Simulation summary

BaHo2NiO5 (Immm), temperature: 300 by Boltzmann equation in PBEsol -> average phonon linewidth-to-frequency ratio at room temperature from the Boltzmann transport equation with PBEsol 5.66 %, coherence fraction κC/κL at room temperature (PBEsol, BTE) 15.16 %